Simulation summary

We ran r2SCAN+U on FeSn2F6 [P21/c] and found that its magnetic moment is 0.00 μB/atom.
We ran WC on L12 CrNi3 [Pm-3m] (-1% axial strain in the [001] direction) and found that its magnetic moment is 0.55 μB/atom.
We ran r2SCAN on Mg2Ni2Sn [P4/mbm] and found that its magnetic moment is 0.00 μB/atom.
When Tl3Ce3VSe8 [R-3m] is calculated with r2SCAN+rVV10, the magnetic moment is 0.27 μB/atom.
When InZr2AsTe2 [P-3m1] is calculated with r2SCAN+rVV10, the magnetic moment is 0.00 μB/atom.
We ran r2SCAN on Zr2CuAs [P21/m] and found that its magnetic moment is 0.00 μB/atom.
When Pd2Ir2S5 [R-3m] is calculated with r2SCAN+rVV10, the magnetic moment is 0.00 μB/atom.
We ran SCAN+rVV10 on VSnS3Se [P3m1] and found that its magnetic moment is 0.17 μB/atom.